Simulation summary

HSE06 hybrid DFT gives Hf-site Lu (LuHf) in polar orthorhombic HfO2 (space group Pca2_1, No. 29) a net spin moment (charge 0) of 1 μB and a net spin moment (charge -1) of 0 μB.

r2SCAN meta-GGA gives stenonite (Sr2Al(CO3)F5) a bulk modulus of 67 GPa.